{"compound": "Ag3Ba4Ge20", "space_group": "Pm-3n", "method": "DFT (r2SCAN)", "cell volume (Z = 2) [Å³]": 1288}
{"compound": "VTiO4", "space_group": "Cmmm", "method": "PET-OMat-S (machine-learned potential)", "unit cell volume (12 atoms) [Å³]": 126.1}